Simulation summary

| compound | space group | case | method | remark | result |
|---|---|---|---|---|---|
| AgAu<sub>2</sub>La<sub>3</sub> | P4/mmm, no. 123 | - | r2SCAN | - | orbital-resolved DOS at E<sub>F</sub> for La 5d (eV⁻¹ per La atom) 0.99; orbital-resolved DOS at E<sub>F</sub> for La 4f (eV⁻¹ per La atom) 0.13; orbital-resolved DOS at E<sub>F</sub> for Ag 4d (eV⁻¹ per Ag atom) 0.063; orbital-resolved DOS at E<sub>F</sub> for Au 5d (eV⁻¹ per Au atom) 0.091 |
| chromium dinitride | P-6m2, no. 187 | - | r2SCAN + SOC | The undoped crystal's own electrons and holes change the coefficient by 10 μV/K or more up to 10¹⁸ per cm³ at 600 K and up to 10¹⁹ at 900 K, and the second set's often at heavier doping and lower temperature too. Those values hang on the gap, and on giving electrons and holes the same relaxation time. r2SCAN usually makes a gap too narrow. HSE06 gives these bands a gap of 0.47 eV | intrinsic σ/τ along the a axis at 300 K 4.8e-05 ×10¹⁸ per Ω m s; intrinsic σ/τ along the a axis at 600 K 0.030 ×10¹⁸ per Ω m s; intrinsic σ/τ along the a axis at 900 K 0.35 ×10¹⁸ per Ω m s; intrinsic c-axis conductivity per unit relaxation time (σ<sub>c</sub>/τ) at T = 300 K 5.5e-05 ×10¹⁸ per Ω m s; intrinsic c-axis conductivity per unit relaxation time (σ<sub>c</sub>/τ) at T = 600 K 0.035 ×10¹⁸ per Ω m s; intrinsic c-axis conductivity per unit relaxation time (σ<sub>c</sub>/τ) at T = 900 K 0.43 ×10¹⁸ per Ω m s |
| B<sub>2</sub>Os<sub>2</sub>Pr | Fddd, no. 70 | - | r2SCAN | - | pressure derivative of the highest mode frequency 6.7 cm-1/GPa; Grueneisen coefficient of the highest-lying vibrational mode 1.72; lowest mode Grüneisen parameter γ<sub>i</sub>, excluding modes below 50 cm-1 -0.8; bulk modulus of elasticity 203 GPa |
| Ta5W2 | R-3m | (0001) surface, 19.5 Å film | r2SCAN | - | calculated bandgap 0.00 eV |
| Co3(N2H4)2(N3)6 | P21/c | - | r2SCAN | - | E<sub>VBM</sub> − E<sub>VBM</sub>(opposite spin) 0.10 eV; absolute difference between majority- and minority-spin CBM energies 2.09 eV |
| LaMgPdSi<sub>2</sub> | I-4m2, no. 119 | - | r2SCAN | - | mean atomic volume 19.3 A^3/atom |
| scotlandite (lead(II) sulfite) | - | - | r2SCAN | - | calculated smallest direct band-gap energy E<sub>g</sub>,dir 3.75 eV; calculated electronic band gap E<sub>g</sub> with SOC included 3.16 eV |
| Cu<sub>2</sub>F<sub>6</sub>K(310) surface | Ima2, no. 46 | - | r2SCAN+rVV10 | - | surface energy γ 0.60 J/m² |
| phosgenite-type lead carbonate bromide | - | - | r2SCAN | - | second-order elastic constant C<sub>11</sub> 67.6 GPa; second-order elastic constant C<sub>12</sub> 32.9 GPa; second-order elastic constant C<sub>13</sub> 22.7 GPa; second-order elastic constant C<sub>33</sub> 81.4 GPa; second-order elastic constant C<sub>44</sub> 6.5 GPa; second-order elastic constant C<sub>66</sub> 26.0 GPa |
| Ga3B2P2Sb3 | I-4m2 | - | HSE06 | doubtful | calculated bandgap 0.32 eV |
| BaCuSrTe<sub>3</sub> | Cmcm, no. 63 | - | r2SCAN+rVV10 | - | magnitude of C<sub>Q</sub>(Sr) 13.5 MHz; highest-frequency Sr NQR line 2.12 MHz; V<sub>zz</sub> at the Cu nucleus 0.79 ×10²¹ V/m²; copper electric field gradient (EFG) asymmetry parameter 0.02; magnitude of C<sub>Q</sub>(Cu) 4.18 MHz; highest-frequency Cu NQR line 2.09 MHz |
| Ir<sub>3</sub>MgO<sub>6</sub> | P2<sub>1</sub>, no. 4 | - | r2SCAN | - | calculated bandgap 0.08 eV |